First-principles data

| Crystal | Space group | Case | Functional | Remark | Result |
|---|---|---|---|---|---|
| α-tin | Fd-3m, No. 227 | at 1 GPa | SCAN | - | DOS near E_F (about ±0.2 eV) 0.070 states/eV per atom |
| AlBInP3 | Cm, No. 8 | - | DFT-PBEsol | - | bulk modulus B 95 GPa |
| Cs4(O2)F3 | C2/c | - | r2SCAN+rVV10 | - | energy above the hull (EAH) 58 meV per atom; E_coh per atom 3.50 eV per atom; theoretical density 4.62 g/cm3 |
| Cl6FeFr2Na(1 1 0) surface | Fm-3m, No. 225 | 14.6 Å film | optPBE-vdW | - | maximum atom-resolved spin moment 3.852 μ_B |
| Ba2Bi2Sr | Cmc2_1, No. 36 | p-type conduction | r2SCAN + SOC | The undoped crystal's own electrons and holes change the coefficient by 10 μV/K or more up to 10¹⁹ per cm³ at 900 K, and the second set's often at heavier doping and lower temperature too. Those values hang on the gap, and on giving electrons and holes the same relaxation time. r2SCAN usually makes a gap too narrow. HSE06 gives these bands a gap of 0.88 eV | Seebeck coefficient α for a doping density of 1e+18/cm³ at 600 K 560 uV/K; Seebeck coefficient α for a doping density of 1e+19/cm³ at 600 K 366 uV/K; Seebeck coefficient α for a doping density of 1e+20/cm³ at 600 K 178 uV/K; Seebeck coefficient α for a doping density of 1e+21/cm³ at 600 K 60 uV/K |
| SmCuCd | P-62m | - | DFT-r2SCAN | - | superconducting gap parameter Δ without local 4f moments 0.12 meV; London penetration depth λ_L without 4f magnetic moments 61 nm; superconducting ξ with 4f magnetism excluded 520 nm; renormalized Sommerfeld coefficient γ_0(1 + λ_ep) 7.5 mJ/(K² mol of formula units); density of states at the Fermi level for both spins 0.70 per eV per atom; unscreened plasma energy ħω_pl 4.0 eV |
| LaRhCuAl2 | P4/nmm | - | DFT-r2SCAN | - | (ρλ)_max (worst transport axis) 22.6 ×10⁻¹⁶ Ω m² |
| La2PSb2Sc2(1 0 0) surface | I4/mmm, No. 139 | 9.6 Å film | DFT-r2SCAN | - | average nearest-neighbor distance ⟨d_NN⟩ 2.745 Å; slab thickness between the outermost nuclei 8.027 Å; minimum interatomic distance 2.424 Å |